We ran DFT (r2SCAN) on tetragonal Pt2CuGe (No. 123) and found that its ⟨q_Bader⟩(Pt) is -0.52 e, its ⟨q_Bader⟩(Cu) is 0.40 e and its ⟨q_Bader⟩(Ge) is 0.64 e.
We ran DFT (r2SCAN) on tetragonal CoPdZn2 (No. 123) and found that its ⟨q_Bader⟩(Co) is -0.04 e, its ⟨q_Bader⟩(Pd) is -0.48 e and its ⟨q_Bader⟩(Zn) is 0.26 e.
We ran DFT (r2SCAN) on Y2Rh3PtSi4 (P-4m2) and found that its ⟨q_Bader⟩(Y) is 1.79 e, its ⟨q_Bader⟩(Rh) is -1.44 e, its ⟨q_Bader⟩(Pt) is -1.45 e and its ⟨q_Bader⟩(Si) is 0.55 e.
We ran DFT (r2SCAN) on monoclinic Sc2CoAs (No. 11) and found that its ⟨q_Bader⟩(Sc) is 1.50 e, its ⟨q_Bader⟩(Co) is -1.39 e and its ⟨q_Bader⟩(As) is -1.61 e.
When tetragonal TaIr3Ga2 (No. 123) is calculated with DFT (r2SCAN), the ⟨q_Bader⟩(Ta) is 1.38 e, the ⟨q_Bader⟩(Ir) is -1.04 e and the ⟨q_Bader⟩(Ga) is 0.87 e.
We ran r²SCAN+rVV10 on monoclinic La4IrTe3 (No. 13) and found that its ⟨q_Bader⟩(La) is 1.53 e, its ⟨q_Bader⟩(Ir) is -2.20 e and its ⟨q_Bader⟩(Te) is -1.31 e.
We ran r²SCAN+rVV10 on Ca4BiAsN (I4mm) and found that its ⟨q_Bader⟩(Ca) is 1.39 e, its ⟨q_Bader⟩(Bi) is -1.75 e, its ⟨q_Bader⟩(As) is -1.94 e and its ⟨q_Bader⟩(N) is -1.89 e.
We ran DFT (r2SCAN) on KLiMoO4 (Cc) and found that its ⟨q_Bader⟩(K) is 0.89 e, its ⟨q_Bader⟩(Li) is 0.90 e, its ⟨q_Bader⟩(Mo) is 2.70 e and its ⟨q_Bader⟩(O) is -1.12 e.
We ran r²SCAN+rVV10 on monoclinic Rb2Tl2CdBr6 (No. 12) and found that its ⟨q_Bader⟩(Rb) is 0.84 e, its ⟨q_Bader⟩(Tl) is 0.67 e, its ⟨q_Bader⟩(Cd) is 1.09 e and its ⟨q_Bader⟩(Br) is -0.69 e.
We ran DFT (r2SCAN) on rhombohedral La3BiSn4O14 (No. 166) and found that its ⟨q_Bader⟩(La) is 2.18 e, its ⟨q_Bader⟩(Bi) is 1.97 e, its ⟨q_Bader⟩(Sn) is 2.57 e and its ⟨q_Bader⟩(O) is -1.34 e.
We ran r²SCAN+U on orthorhombic Fe2OF3 (No. 63) and found that its ⟨q_Bader⟩(Fe) is 1.80 e, its ⟨q_Bader⟩(O) is -1.24 e and its ⟨q_Bader⟩(F) is -0.79 e.
When monoclinic K2NaPaSe4 (No. 10) is calculated with r²SCAN+rVV10, the ⟨q_Bader⟩(K) is 0.80 e, the ⟨q_Bader⟩(Na) is 0.86 e, the ⟨q_Bader⟩(Pa) is 2.18 e and the ⟨q_Bader⟩(Se) is -1.16 e.
When monoclinic C4H10Cl2S2Zn (No. 14) is calculated with r²SCAN+rVV10, the ⟨q_Bader⟩(Zn) is 1.06 e, the ⟨q_Bader⟩(C) is -0.13 e, the ⟨q_Bader⟩(H) is 0.08 e, the ⟨q_Bader⟩(S) is -0.02 e and the ⟨q_Bader⟩(Cl) is -0.68 e.
When orthorhombic Zr4RuCu (No. 65) is calculated with DFT (r2SCAN), the ⟨q_Bader⟩(Zr) is 0.83 e, the ⟨q_Bader⟩(Ru) is -1.94 e and the ⟨q_Bader⟩(Cu) is -1.04 e.
When orthorhombic La3CTe (No. 62) is calculated with r²SCAN+rVV10, the ⟨q_Bader⟩(La) is 1.17 e, the ⟨q_Bader⟩(C) is -2.03 e and the ⟨q_Bader⟩(Te) is -1.47 e.
We ran DFT (r2SCAN) on orthorhombic NiRhSn2 (No. 58) and found that its ⟨q_Bader⟩(Ni) is -0.33 e, its ⟨q_Bader⟩(Rh) is -0.80 e and its ⟨q_Bader⟩(Sn) is 0.57 e.